compound & symmetry & method & root-mean-square displacement of Rb along one axis at 298 K [angstrom] & root-mean-square displacement of S along one axis at 298 K [angstrom] \\
\hline
Rb$_{2}$S$_{5}$ & P2$_{1}$2$_{1}$2$_{1}$ & r²SCAN+rVV10 & 0.162 & 0.170 \\